According to r²SCAN, CsErCdTe3 (#63) has a dimensionless Fröhlich hole–LO-phonon coupling strength of 1.7 and a Fröhlich coupling constant α_e of 1.8.
At the r²SCAN level, CaMg2As2 (#164) shows a dimensionless Fröhlich hole–LO-phonon coupling strength of 0.78 and a Fröhlich coupling constant α_e of 0.90.